DFT results

r²SCAN predicts that orthorhombic Ga2Ca5N4 (#64) has a mean linear thermal expansion (1000 K) of 12.5 ppm/K and a mean linear thermal expansion (1300 K) of 12.6 ppm/K.